## Sr₂CdAsP [Cmc2₁]
r2SCAN+rVV10 results
conduction-band effective mass: 0.18 m0

## Y₂Zr₂O₂N₂I₃F [P2₁/m]
r2SCAN+rVV10 results
mass density: 5.40 g/cm³
energy above the convex hull of competing phases: 32 meV per atom
cohesive energy per atom: 6.07 eV atom⁻¹

## Sc2NiAs [Amm2]
r2SCAN results
a-axis lattice constant: 3.836 Å
unit cell dimension b: 3.705 Å
unit cell dimension c: 9.938 Å
mass density: 5.256 g/cm³
mean distance to the closest neighbouring atom: 2.596 Å
shortest center-to-vertex distance in the Sc coordination polyhedron: 2.688 Å

## Li₃Ba₂TaN₄ [C2/c]
r2SCANh results
theoretical Eg^dir: 3.56 eV
theoretical E_gap with SO coupling: 3.44 eV
mass density: 5.75 g/cm³
energy above the convex hull of competing phases: -10 meV per atom

## Sc₂CdC [P4/nmm]
PBEsol results
net magnetic moment μ: 0.00 μB/atom

## Ca₆S₅ [C2/m]
r2SCAN+rVV10 shifted to the HSE06 gap results
theoretical blueshift of the absorption onset from the bandgap: 0.23 eV
E_onset (direct absorption, α = 10/μm): 1.84 eV
absorption coefficient at 589 nm from direct transitions: 18 per μm
photovoltaic efficiency limit of a 0.5 μm film from direct optical transitions: 24.3 %

## LaRhPdSnSb [P4/nmm]
r2SCAN results
EFG tensor eigenvalue Vzz for Pd: -1.28 ×10²¹ V/m²
palladium electric field gradient (EFG) asymmetry parameter: 0.00
magnitude of CQ(Pd): 20.4 MHz
highest NQR transition frequency for Pd: 6.12 MHz
EFG tensor eigenvalue Vzz for Sn: -14.1 ×10²¹ V/m²
tin electric field gradient (EFG) asymmetry parameter: 0.00

## Sr₅Cd₂Sb₅F [Cmcm]
HSE06 results
theoretical Eg: 0.00 eV

## La₄Se₇S [P1]
r2SCAN + spin-orbit coupling results
remark: The undoped crystal's own electrons and holes change the coefficient by 10 μV/K or more up to 10¹⁹ per cm³ at 600 K and up to 10¹⁹ at 900 K, and the second set's often at heavier doping and lower temperature too. Those values hang on the gap, and on giving electrons and holes the same relaxation time. r2SCAN usually makes a gap too narrow
electrical conductivity divided by relaxation time (undoped, third-best conducting axis, 300 K): 0.00094 ×10¹⁸ per Ω m s
electrical conductivity divided by relaxation time (undoped, third-best conducting axis, 600 K): 0.075 ×10¹⁸ per Ω m s
electrical conductivity divided by relaxation time (undoped, third-best conducting axis, 900 K): 0.39 ×10¹⁸ per Ω m s

## cristobalite-type phosphoryl nitride [I2₁2₁2₁]
r2SCAN results
electron effective mass for density of states calculations: 0.77 m0
NC (300 K): 1.7e+19 cm⁻³
splitting between the lowest and second-lowest conduction bands: 0.20 eV
valence-band hole effective mass: 2.2 m0
valence band DOS mass: 2.2 m0
effective density of states in the valence band at 300 K: 8.1e+19 cm⁻³

## CaFe2Si2 [I4/mmm], +1% uniaxial strain along [100]
PBEsol+DMFT results
maximum dynamically screened moment of a d shell in the paramagnetic state: 1.168 μB
max. instantaneous d moment: 2.021 μB
quasiparticle mass enhancement factor m*/mb: 2.571

## CoInTaSe3 [P21/m]
r2SCAN results
EFG tensor eigenvalue Vzz for Co: 5.04 ×10²¹ V/m²
cobalt electric field gradient (EFG) asymmetry parameter: 0.86
magnitude of CQ(Co): 51.2 MHz
highest NQR transition frequency for Co: 10.1 MHz
EFG tensor eigenvalue Vzz for In: -4.06 ×10²¹ V/m²
indium electric field gradient (EFG) asymmetry parameter: 0.97